Q: What does r²SCAN+rVV10 give for C26H26Cd2N4O10 (P-1)?
A: The field gradient Vzz (Cd) is -9.26 ×10²¹ V/m² and the field gradient's asymmetry (Cd) is 0.15.

Q: What does r2SCAN give for TaCuBi2O6 (P21/c)?
A: The field gradient Vzz (Bi) is -41.1 ×10²¹ V/m², the field gradient's asymmetry (Bi) is 0.30, the quadrupole coupling size (Bi) is 419 MHz, the highest NQR line (Bi) is 69.3 MHz, the field gradient Vzz (Cu) is 11.9 ×10²¹ V/m² and the field gradient's asymmetry (Cu) is 0.36.

Q: What does r2SCAN give for ZnLa2Ge6 (Cmce)?
A: The field gradient Vzz (La) is -3.99 ×10²¹ V/m², the field gradient's asymmetry (La) is 0.57, the quadrupole coupling size (La) is 19.9 MHz, the highest NQR line (La) is 4.11 MHz, the field gradient Vzz (Zn) is 2.85 ×10²¹ V/m² and the field gradient's asymmetry (Zn) is 0.82.

Task: estimate the r2SCAN result for La2NiGe (P21/m).
Answer: field gradient Vzz (Ni) 8.41 ×10²¹ V/m², field gradient's asymmetry (Ni) 0.80, quadrupole coupling size (Ni) 33.0 MHz, highest NQR line (Ni) 18.1 MHz, field gradient Vzz (Ge) -1.61 ×10²¹ V/m² and field gradient's asymmetry (Ge) 0.92

Q: What does r2SCAN give for Cu5Pd2Si (Pbam)?
A: The field gradient Vzz (Pd) is 5.12 ×10²¹ V/m², the field gradient's asymmetry (Pd) is 0.97, the quadrupole coupling size (Pd) is 81.6 MHz, the highest NQR line (Pd) is 21.7 MHz, the field gradient Vzz (Si) is 2.69 ×10²¹ V/m² and the field gradient's asymmetry (Si) is 0.69.

Q: What does r2SCAN give for Al4CoSc2Si2 (I4/mmm)?
A: The field gradient Vzz (Si) is -0.33 ×10²¹ V/m² and the field gradient's asymmetry (Si) is 0.00.

Task: estimate the r²SCAN+rVV10 result for HgBa2Te2F2 (P-4m2).
Answer: field gradient Vzz (Ba) 6.71 ×10²¹ V/m², field gradient's asymmetry (Ba) 0.67, quadrupole coupling size (Ba) 38.3 MHz, highest NQR line (Ba) 20.5 MHz, field gradient Vzz (Te) -36.6 ×10²¹ V/m² and field gradient's asymmetry (Te) 0.55

Task: estimate the r2SCAN result for AlGa2Zn (P4/mmm).
Answer: field gradient Vzz (Zn) 0.87 ×10²¹ V/m², field gradient's asymmetry (Zn) 0.00, quadrupole coupling size (Zn) 2.55 MHz, highest NQR line (Zn) 0.766 MHz, field gradient Vzz (Ga) 2.10 ×10²¹ V/m² and field gradient's asymmetry (Ga) 0.48

Q: What does r²SCAN+rVV10 give for Bi2Te3-type indium(III) telluride?
A: The field gradient Vzz (In) is 4.61 ×10²¹ V/m², the field gradient's asymmetry (In) is 0.00, the quadrupole coupling size (In) is 86.1 MHz and the highest NQR line (In) is 14.4 MHz.

Q: What does r²SCAN+rVV10 give for cesium tetrabromopalladate(II) (P4/mmm)?
A: The field gradient Vzz (Cs) is 4.05 ×10²¹ V/m², the field gradient's asymmetry (Cs) is 0.89, the quadrupole coupling size (Cs) is 0.336 MHz, the highest NQR line (Cs) is 0.066 MHz, the field gradient Vzz (Br) is 37.5 ×10²¹ V/m² and the field gradient's asymmetry (Br) is 0.20.

Task: estimate the r²SCAN+rVV10 result for magnesium telluride (Cmcm).
Answer: field gradient Vzz (Mg) 0.62 ×10²¹ V/m², field gradient's asymmetry (Mg) 0.09, quadrupole coupling size (Mg) 2.97 MHz, highest NQR line (Mg) 0.891 MHz, field gradient Vzz (Te) -3.44 ×10²¹ V/m² and field gradient's asymmetry (Te) 0.25

Q: What does r²SCAN+rVV10 give for PaLaK2Se4 (P2/m)?
A: The field gradient Vzz (La) is 3.76 ×10²¹ V/m², the field gradient's asymmetry (La) is 0.33, the quadrupole coupling size (La) is 18.7 MHz and the highest NQR line (La) is 3.97 MHz.